DFT-PBE run on FeSbS2Te2 [P-6m2] (remark: another spin order may be lower) finished: total magnetic moment = 1.64 μB per formula unit
DD-RSH-CAM run on Gd2Si2O7 [C2/m] (remark: other calculations of this phase find no net moment) finished: total magnetic moment = 14.00 μB per formula unit
DFT (r2SCAN) run on Ti4CrGe3 [P-31m] finished: total magnetic moment = 0.74 μB per formula unit
DFT (r2SCAN) run on ThSbS [Immm] finished: total magnetic moment = 0.00 μB per formula unit
DFT (r2SCAN) run on Sr3Bi2Co2O9 [Imm2] finished: total magnetic moment = 0.00 μB per formula unit
hybrid DFT (HSE06) run on DyZnPO [R-3m] (remark: 4f moments left out) finished: total magnetic moment = 0.00 μB per formula unit
DFT (r2SCAN) run on MnZnCo4O8 [F-43m] (remark: another spin order may be lower) finished: total magnetic moment = 5.00 μB per formula unit
DFT (r2SCAN) run on TbScS3 [Pnma] (remark: 4f moments left out) finished: total magnetic moment = 0.00 μB per formula unit
HSE06+D3 run on Bi2OF4 [R-3m] finished: total magnetic moment = 0.00 μB per formula unit
DFT-PBEsol run on Ba2ZrMnO6 [P4/mmm] (remark: not the ground state) finished: total magnetic moment = 2.98 μB per formula unit
DFT (LDA) run on Mn2Pt2PdNi [P4mm] (remark: doubtful: it relaxed to a cell whose proportions differ from the given one's by over 8%; another spin order may be lower) finished: total magnetic moment = 3.70 μB per formula unit
rVV10 run on CuRhF4 [Cmmm] finished: total magnetic moment = 0.29 μB per formula unit
DFT (r2SCAN) run on Co2FeSe4 [C2/m] finished: total magnetic moment = 0.00 μB per formula unit
r2SCAN+D4 run on tantalum diselenide [P-62c] (remark: the magnetic order is undecided) finished: total magnetic moment = 0.8 μB per formula unit
DFT-PBEsol run on tetrataenite (NiFe) finished: total magnetic moment = 3.14 μB per formula unit
hybrid DFT (HSE06) run on EuCa3Zn2 [P4mm] (remark: another spin order may be lower) finished: total magnetic moment = 7.34 μB per formula unit